Computed values

crystal  space group  theory  result
cubic GaCrMn$_2$  Fm$\bar{3}$m, cubic  r2SCAN meta-GGA  unit cell volume (Z = 4) 231.7 Å³; volume per atom 14.48 Å³
tetragonal NiNb$_8$  I4/mmm, tetragonal  DFT (PBEsol)  unit-cell volume (18 atoms) 301.9 Å³; volume per atom 16.77 Å³